crystal	symmetry	system	functional	result
AlMnSi	P4/nmm, no. 129	-	r²SCAN	modulus of rigidity 82 GPa; Young's modulus 204 GPa
Ba4Ta3VO12	Im-3m	-	r²SCAN+U	modulus of rigidity 99.6 GPa; Young's modulus 248 GPa; Poisson's ratio ν 0.25; calculated density 8.10 g/cm3; bulk modulus of elasticity 163 GPa; universal elastic anisotropy (AU) 0.04
La2RhZn	P2_1/m, no. 11	-	r²SCAN	modulus of rigidity 14.6 GPa; Young's modulus 40.3 GPa; Poisson's ratio ν 0.38; calculated density 7.16 g/cm3; bulk modulus of elasticity 52.6 GPa; universal elastic anisotropy (AU) 0.38
WMoTe2Se2	P3m1	-	r²SCAN+rVV10	modulus of rigidity 34.0 GPa; Young's modulus 81.8 GPa; Poisson's ratio ν 0.20; calculated density 8.33 g/cm3; bulk modulus of elasticity 36.8 GPa; universal elastic anisotropy (AU) 3.0
Ba2Co2F11	P3_2, no. 145	-	r²SCAN+U	modulus of rigidity 14.7 GPa; Young's modulus 33.1 GPa; Poisson's ratio ν 0.13; calculated density 4.32 g/cm3; bulk modulus of elasticity 13.4 GPa; universal elastic anisotropy (AU) 0.58
Ba3NSn	P6_3/mmc, no. 194	-	r²SCAN+rVV10	modulus of rigidity 9.4 GPa; Young's modulus 25.2 GPa; Poisson's ratio ν 0.34; calculated density 5.37 g/cm3; bulk modulus of elasticity 25.5 GPa; universal elastic anisotropy (AU) 4.5
ordered MgSe0.2S0.8	R-3m, no. 166	-	r²SCAN+rVV10	modulus of rigidity 56 GPa; Young's modulus 136 GPa
In2Mg5Sr	Immm, no. 71	-	r²SCAN	modulus of rigidity 21.9 GPa; Young's modulus 55.0 GPa; Poisson's ratio ν 0.25; calculated density 3.42 g/cm3; bulk modulus of elasticity 37.2 GPa; universal elastic anisotropy (AU) 1.0
CsCl-type LuPd	-	-	r²SCAN	modulus of rigidity 39.5 GPa; Young's modulus 106 GPa; Poisson's ratio ν 0.34; calculated density 11.7 g/cm3; bulk modulus of elasticity 110 GPa; universal elastic anisotropy (AU) 0.01
CuF4Ni	Pc, no. 7	-	r²SCAN+U	modulus of rigidity 34.2 GPa; Young's modulus 92.2 GPa; Poisson's ratio ν 0.35; calculated density 4.93 g/cm3; bulk modulus of elasticity 99.0 GPa; universal elastic anisotropy (AU) 0.83
Al2DyNi	Cmcm, no. 63	-	r²SCAN	modulus of rigidity 63 GPa; Young's modulus 157 GPa
K3O8P2Tb	P2_1/m, no. 11	-	r²SCAN	modulus of rigidity 34.0 GPa; Young's modulus 86.0 GPa; Poisson's ratio ν 0.27; calculated density 3.98 g/cm3; bulk modulus of elasticity 59.2 GPa; universal elastic anisotropy (AU) 0.43
InLa2Si	Amm2, no. 38	-	r²SCAN	modulus of rigidity 33.2 GPa; Young's modulus 83.2 GPa; Poisson's ratio ν 0.25; calculated density 5.97 g/cm3; bulk modulus of elasticity 54.5 GPa; universal elastic anisotropy (AU) 0.36
Hg2MgTe3	Imm2, no. 44	-	r²SCAN	modulus of rigidity 14 GPa; Young's modulus 37 GPa
AlMo5O9	P-3	-	r²SCAN+U	modulus of rigidity 73 GPa; Young's modulus 195 GPa
MnFeCoRh	F-43m	-	r²SCAN	modulus of rigidity 102 GPa; Young's modulus 260 GPa
Sc3Mg2Zn2	C2/m	-	r²SCAN	modulus of rigidity 37.3 GPa; Young's modulus 93.0 GPa; Poisson's ratio ν 0.25; calculated density 3.66 g/cm3; bulk modulus of elasticity 61.2 GPa; universal elastic anisotropy (AU) 0.59
B3FN2O	Pmmn, no. 59	-	r²SCAN+rVV10	modulus of rigidity 35 GPa; Young's modulus 87 GPa
As6Ca10O24Se	P-3, no. 147	-	r²SCAN	modulus of rigidity 39.7 GPa; Young's modulus 103 GPa; Poisson's ratio ν 0.29; calculated density 3.79 g/cm3; bulk modulus of elasticity 82.2 GPa; universal elastic anisotropy (AU) 0.05
Ca2O8W3	Cm, no. 8	-	r²SCAN+U	modulus of rigidity 61.2 GPa; Young's modulus 161 GPa; Poisson's ratio ν 0.32; calculated density 7.69 g/cm3; bulk modulus of elasticity 145 GPa; universal elastic anisotropy (AU) 1.1
Cu2ZnAl	Pmm2	-	r²SCAN	modulus of rigidity 59.2 GPa; Young's modulus 155 GPa; Poisson's ratio ν 0.31; calculated density 7.17 g/cm3; bulk modulus of elasticity 134 GPa; universal elastic anisotropy (AU) 0.89
CaInIrO6	P-31c	-	r²SCAN	modulus of rigidity 43.5 GPa; Young's modulus 113 GPa; Poisson's ratio ν 0.30; calculated density 6.11 g/cm3; bulk modulus of elasticity 82.2 GPa; universal elastic anisotropy (AU) 0.94
AlCu4In3Se8	P1, no. 1	-	r²SCAN	modulus of rigidity 25.1 GPa; Young's modulus 66.6 GPa; Poisson's ratio ν 0.33; calculated density 5.48 g/cm3; bulk modulus of elasticity 63.7 GPa; universal elastic anisotropy (AU) 0.90
LiV2O5	Pmn21	-	r²SCAN+U	modulus of rigidity 30.5 GPa; Young's modulus 78.6 GPa; Poisson's ratio ν 0.29; calculated density 3.32 g/cm3; bulk modulus of elasticity 45.7 GPa; universal elastic anisotropy (AU) 2.0
Co4FeNi4	I4/mmm, no. 139	-	r²SCAN	modulus of rigidity 83.4 GPa; Young's modulus 222 GPa; Poisson's ratio ν 0.33; calculated density 9.05 g/cm3; bulk modulus of elasticity 216 GPa; universal elastic anisotropy (AU) 2.5
HfRh4Zn2Zr	P4/mmm, no. 123	-	r²SCAN	modulus of rigidity 76.8 GPa; Young's modulus 204 GPa; Poisson's ratio ν 0.33; calculated density 11.1 g/cm3; bulk modulus of elasticity 196 GPa; universal elastic anisotropy (AU) 0.25
Hf3O16V4	P-1, no. 2	no spin	r²SCAN+U	modulus of rigidity 57.8 GPa; Young's modulus 154 GPa
N2OZr2	P1, no. 1	-	r²SCAN	modulus of rigidity 99.1 GPa; Young's modulus 257 GPa; Poisson's ratio ν 0.30; calculated density 5.76 g/cm3; bulk modulus of elasticity 212 GPa; universal elastic anisotropy (AU) 0.03
HfNiSi	Pnma, no. 62	-	r²SCAN	modulus of rigidity 115 GPa; Young's modulus 286 GPa
Ag3BiSe6Y2	C2/m, no. 12	-	r²SCAN	modulus of rigidity 17.8 GPa; Young's modulus 48.7 GPa; Poisson's ratio ν 0.37; calculated density 6.71 g/cm3; bulk modulus of elasticity 59.9 GPa; universal elastic anisotropy (AU) 1.3
Ca3Ga2GeSi	Imm2, no. 44	-	r²SCAN	modulus of rigidity 40.8 GPa; Young's modulus 97.9 GPa; Poisson's ratio ν 0.20; calculated density 3.60 g/cm3; bulk modulus of elasticity 53.2 GPa; universal elastic anisotropy (AU) 0.28
Ba3Fe2O9Rh	P6_3mc, no. 186	-	r²SCAN+U	modulus of rigidity 64.1 GPa; Young's modulus 164 GPa; Poisson's ratio ν 0.28; calculated density 6.36 g/cm3; bulk modulus of elasticity 124 GPa; universal elastic anisotropy (AU) 0.23